Computed values

- Ba₂MnS₃ [Pnma]: r2SCAN+rVV10 (remark: not the ground state) unit cell volume (Z = 4) 649.6 Å³
- Heusler Co₂MnGe: vdW-DF2 unit cell volume (Z = 4) 202.4 Å³, volume per atom 12.65 Å³
- HfPd₂In [P4/mmm]: HSEsol+SOC volume of the unit cell 70.45 Å³, number of atoms in the cell 4
- Rb₂AuBi [Cmcm]: r2SCAN+rVV10 cell volume 610.6 Å³, number of formula units Z 4
- Nb8W5Ir3 [Pmmm]: r2SCAN meta-GGA conventional cell volume 266.4 Å³, number of formula units Z 1
- ScZrZn₂ [Amm2]: DFT (PBEsol) cell volume V (Z = 2) 146.2 Å³, volume per atom 18.27 Å³
- Ti₄ZnBi₂ [I4/mcm]: r2SCAN+rVV10 volume of the unit cell 557.5 Å³, number of atoms in the cell 28, volume per atom 19.91 Å³
- La3SmInSbAs3 [P4/nmm]: r2SCAN meta-GGA volume of the unit cell 537.1 Å³, number of atoms in the cell 18
- GeC2O6 [C222]: PW91 volume of the unit cell 194.6 Å³, number of formula units Z 2
- double perovskite barium zinc tungstate: DFT (PBEsol) volume of the conventional unit cell 529.3 Å³, number of formula units Z 4
- Sn₃Si₃GeC₃ [Cm]: HSE06 hybrid DFT unit-cell volume 336.1 Å³, number of atoms in the cell 20
- Pb7Bi4Se13 [C2/m]: DFT-LDA unit-cell volume (48 atoms) 1330 Å³
- BeHg2Zn2Se5 [I-4m2]: PET-OMAD-S (machine-learned potential) unit cell volume 469.3 Å³, number of formula units Z 2
- Au2AgZn4 [R-3m]: r2SCAN meta-GGA cell volume V (hexagonal axes) 347.9 Å³, number of atoms in the cell 21
- LiPd₂As [Fm-3m]: DFT (PBEsol) volume of the unit cell (Z = 4) 220.8 Å³
- ZrPtZn [Cmcm]: DFT (PBEsol) volume of the conventional unit cell 204.2 Å³, number of formula units Z 4, volume per atom 17.01 Å³
- ε-zirconium(II) hydride [I4/mmm]: r2SCAN meta-GGA volume of the conventional unit cell 54.96 Å³, number of formula units Z 2
- NiCu3 [Pmm2]: r2SCAN meta-GGA conventional cell volume (4 atoms) 44.74 Å³, volume per atom 11.18 Å³
- NaHgBiS₄ [I-4]: r2SCAN meta-GGA unit cell volume (14 atoms) 424.0 Å³, volume per atom 30.29 Å³
- BeCd2S3 [P-3m1]: N12-SX unit cell volume (Z = 1) 103.7 Å³
- K₃GeClF₆ [P6₃mc]: r2SCAN meta-GGA unit cell volume (22 atoms) 383.9 Å³, volume per atom 17.45 Å³
- Ga₃SbN₄ [P-43m]: PET-MAD-S 1.6 (machine-learned potential) unit cell volume (8 atoms) 103.7 Å³
- HfZr₄N₅ [R-3m]: r2SCAN meta-GGA unit cell volume (hexagonal axes) 359.7 Å³, number of formula units Z 3
- TlNaZn₃O₄ [Cm]: MACE-MPA-0 (machine-learned potential) volume of the conventional unit cell (Z = 2) 263.8 Å³